PET-OMat-S (machine-learned potential) run on ordered In0.5Ga1.5NAs [Pm] finished: unit cell volume (8 atoms) = 145.4 Å³
DFT-r2SCAN run on NaTe2 [I4/mcm] finished: volume of the unit cell = 375.8 Å³, number of atoms in the cell = 12